chalcopyrite CdSnAs2 / DFT-HSE06 / conventional cell volume 454.1 Å³ / number of formula units Z 4
In3BAl2Sb6 [Pmm2, No. 25] / DFT-PBEsol / volume of the conventional unit cell 355.5 Å³ / number of atoms in the cell 12
CaAuCd [P-62m, No. 189] / DFT-r2SCAN / unit cell volume 212.6 Å³ / number of atoms in the cell 9
Hf2NbSe3Te3 [P3m1, No. 156] / rev-vdW-DF2 / unit cell volume 234.1 Å³ / number of formula units Z 1
Y2RuCoZn [Imm2, No. 44] / HSEsol / unit cell volume (10 atoms) 184.4 Å³
Zn [I-43d, No. 220] / DFT-PBEsol / unit cell volume (12 atoms) 181.3 Å³
SrSnSe2 [Fd-3m, No. 227] / DFT-PBE / volume of the conventional unit cell (64 atoms) 1920 Å³
TaIr [Pmma] / DFT-PBEsol / cell volume V 187.5 Å³ / number of atoms in the cell 12
WCrO6 [P4/mmm, No. 123] / PET-OMat-S (machine-learned potential) / volume of the unit cell 110.3 Å³ / number of formula units Z 1
half-Heusler LiZnN / vdW-DF-cx / unit cell volume (12 atoms) 116.0 Å³
CoPt2Si6 [Immm, No. 71] / DFT-PBEsol / volume of the unit cell 263.5 Å³ / number of atoms in the cell 18
KMn8O16 [P4/n, No. 85] / DFT-PBEsol / unit-cell volume (Z = 2) 528.5 Å³ / volume per atom 10.57 Å³
Ca2CoO2Br2 [P3m1, No. 156] / r2SCAN+U+rVV10 / unit cell volume 135.1 Å³ / number of atoms in the cell 7 / volume per atom 19.30 Å³
Y3Au2In [P4/mmm, No. 123] / r2SCAN+SOC / conventional cell volume (6 atoms) 145.0 Å³
Pd5Cu3 [I4mm, No. 107] / r2SCAN+D3(BJ)-ATM / cell volume (16 atoms) 217.5 Å³
WTi2VO8 [Pmmm, No. 47] / PW91 / cell volume (Z = 1) 129.5 Å³
Ti4PtCu3 [Pmm2] / PET-OMat-S (machine-learned potential) / conventional cell volume (8 atoms) 118.2 Å³ / volume per atom 14.77 Å³
BaSiF6 [R-3m, No. 166] / DFT-r2SCAN / conventional cell volume (hexagonal axes, Z = 3) 313.4 Å³ / volume per atom 13.06 Å³
SrY5Mg6 [Immm, No. 71] / DFT-r2SCAN / cell volume V (Z = 2) 696.2 Å³ / volume per atom 29.01 Å³
LiBS2 [I-42d, No. 122] / DFT-r2SCAN / unit cell volume 236.2 Å³ / number of formula units Z 4
ordered Sn0.5Si0.5O2 [R3m, No. 160] / OFR2 (remark: doubtful: the cells may differ in a second way, such as a distortion that only some of them made, so their differences needn't come from the stated change) / volume of the unit cell (hexagonal axes) 1253 Å³ / number of atoms in the cell 72
ZrSi2O6 [C222] / SevenNet-l3i5 (machine-learned potential) / unit-cell volume (18 atoms) 316.4 Å³ / volume per atom 17.58 Å³
AsAl3N3Sb [Cm, No. 8] / HISS / unit cell volume 303.1 Å³ / number of formula units Z 2
Fe3TiN4 [I-42m, No. 121] / DFT-r2SCAN / unit cell volume (Z = 2) 180.0 Å³
TaPt2Cu [I4/mmm, No. 139] / DFT-PBEsol / unit cell volume 116.5 Å³ / number of formula units Z 2 / volume per atom 14.56 Å³
Nb3Se5Cl7 [P2_1/m, No. 11] / LAK / cell volume (Z = 2) 800.4 Å³ / volume per atom 26.68 Å³
TiMoN2 [P-3m1] / PW91 / cell volume V (Z = 1) 39.56 Å³ / volume per atom 9.890 Å³
AlGaTeSe [Pm, No. 6] / PET-OMat-S+D3(BJ) (machine-learned potential) / unit cell volume 217.6 Å³ / number of atoms in the cell 8
ZrTiSi2 [Pmn2_1, No. 31] / PET-OMat-S (machine-learned potential) / unit cell volume 131.0 Å³ / number of formula units Z 2
Rb2LaYO4 [P2/m, No. 10] / DFT-PBEsol / volume of the unit cell 144.0 Å³ / number of atoms in the cell 8 / volume per atom 18.00 Å³
Zr3Ti3Pb2 [P-6m2, No. 187] / DFT-r2SCAN / volume of the unit cell 166.4 Å³ / number of formula units Z 1
LaIn3 [Pm-3m, No. 221] / DFT-PBE / unit cell volume (4 atoms) 110.6 Å³